Q: What does PBEsol give for a (010) film of KO3Cl (about 11 Å thick, with Se for the outermost O)?
A: The EA is 3.60 eV.

Q: What does PBE give for the ordered Sn0.5Ge0.5Se(11-20) surface in #160 (4.1 Å thin film)?
A: The surface EA is 3.75 eV.